Simulation summary

According to r2SCAN meta-GGA, Co₃Ir (P-6m2, #187) has an electronic DOS in a window of about ±0.4 eV centered on the Fermi energy of 0.879 states/eV per atom, a near-E_F spin polarization of -46.70 %, an ω_max(Γ) of the simulation cell of 255.6 cm^-1 and a maximum site-projected spin moment of 2.003 μ_B.
According to r2SCAN meta-GGA, Mo₄Cr₂Zn₃C₃ (C2/c, #15) has a volume of 12.6 Å³ per atom.
According to r2SCAN meta-GGA, Sr₃Pd₂Al₄ (C2/m, #12) has a B_0 of 49 GPa.
At the r2SCAN+rVV10 level, Cs2K2HgBi2 (R-3m) shows an E(VB) − E(VB−1) of 0.10 eV.
According to r2SCAN+rVV10, amorphous HfLaScOxNy (Hf:La:Sc = 51:29:20, O:N = 50:50) (remark: a learned potential made the glass; this method failed its lab check; its conductivities tend to be low) has a κ_AF(600 K) of 0.857 W m⁻¹ K⁻¹.
At the r2SCAN meta-GGA level, Sr₂Cu₂TeSF₂ (P4mm, #99) shows a m_e* (∥ ab) of 0.37 m0 and an effective electron mass in the c direction of 0.51 m0.
At the r2SCAN meta-GGA level, NaTlTcF6 (P-31c) shows a volume of 18.2 Å³ per atom.
At the HSE06 hybrid DFT level, a (100)-oriented Zn₂Sn₂AsP₃ surface (C2, #5) (a half layer of AsP termination above ZnSn, from the bulk band edges) shows a VBM depth below vacuum of 5.47 eV.
According to r2SCAN+rVV10, C₁₆H₁₅N₃O₅ (P-1, #2) has an average QTAIM atomic volume of C of 9.1 Å^3, an average QTAIM atomic volume of H of 5.8 Å^3, an average QTAIM atomic volume of O of 16.0 Å^3 and an average QTAIM atomic volume of N of 15.4 Å^3.
According to r2SCAN meta-GGA, Mg₂SnSiN₄ (I-42m, #121) (T/K = 600) has an intragrain lattice thermal conductivity along a for a grain size of 100 nm of 14 W m⁻¹ K⁻¹, a single-grain lattice thermal conductivity κ_l (b axis, 100 nm grain) of 14 W m⁻¹ K⁻¹ and an intragrain lattice thermal conductivity along c for a grain size of 100 nm of 9.2 W m⁻¹ K⁻¹.
At the r2SCAN meta-GGA level, delafossite AgScO2 (R-3m) shows a density of 5.57 g/cm3, an energy relative to competing phases of -32 meV/atom and an E_coh per atom of 5.64 eV/atom.
According to r2SCAN meta-GGA, CsC₂O₂ (C2/m, #12) (uniaxially strained by +2.4% along [010], zero transverse strain) has a lowest zone-centre optic mode frequency (negative when imaginary) of 51.43 cm^-1, an average high-frequency dielectric constant of 2.609 and a directionally averaged long-wavelength refractive index of 1.615.
At the r2SCAN+rVV10 level, Mo₃RuCo₂Si₃ (P3m1, #156) shows an electronic DOS in a window of about ±0.2 eV centered on the Fermi energy of 0.593 states/eV per atom.
According to HSE06 hybrid DFT, PuWN₃ (R3c, #161) has a calculated band gap of 0.92 eV.
According to r2SCAN+SOC, electron transport in shcherbinaite (divanadium pentoxide) has a thermopower S with 1e+18 carriers/cm³ at 900 K of -779 uV/K, a thermopower S with 1e+19 carriers/cm³ at 900 K of -581 uV/K, a thermopower S with 1e+20 carriers/cm³ at 900 K of -384 uV/K and a thermopower S with 1e+21 carriers/cm³ at 900 K of -192 uV/K.
According to r2SCAN meta-GGA, Ag₂HgGeO₄ (Fmm2, #42) has a solar absorptance of an opaque sample of 84 %, a luminous transmittance of a 10 nm thick film of 81 %, a width of the hyperbolic frequency range of 0.00 eV and a mean imaginary dielectric constant ε₂ due to interband transitions at wavelengths of 800 to 2500 nm of 2.1.
According to HSE06 hybrid DFT, CoNi₇ (Fm-3m, #225) has a calculated band gap of 0.00 eV.
At the SevenNet-l3i5 (machine-learned potential) level, Sc₂Cr₂CSi₂ (C2/m, #12) (uniaxial [001] strain of +1%) (remark: doubtful: it relaxed to a cell whose proportions differ from the given one's by over 8%) shows a volume of 14.1 Å³ per atom.
At the r2SCAN+U level, ScSnMoO₆ (P4₂nm, #102) shows a Sc RMS displacement per axis at 298 K of 0.067 Å, a Sn RMS displacement per axis at 298 K of 0.057 Å, a Mo RMS displacement per axis at 298 K of 0.055 Å and an O RMS displacement per axis at 298 K of 0.074 Å.
At the r2SCAN meta-GGA level, Cr₄Ni₁₅Zn (P4/mmm, #123) shows a heat of formation of -0.01 eV/atom.
At the r2SCAN meta-GGA level, Ca8Al3 (P-1) shows a Ca–Al nearest-neighbor distance of 3.14 Å.
According to PET-OMat-S (machine-learned potential), Mg4PdBi (C2/c) has a volume of 23.4 Å³ per atom.
According to r2SCAN, averaged at 300 K, over all directions, ordered In₀.₇₅Al₁.₂₅O₃ (Ia-3d, #230) has a ⟨m_h*⟩ of 14.11 m0.
According to r2SCAN+rVV10 with HSE06 band edges, the ilmenite-type calcium stannate (10-14)/cadmium silicon arsenide (110) heterointerface has a VBM of the film relative to the substrate of -3.09 eV and a CBM of the film relative to the substrate of 0.257 eV.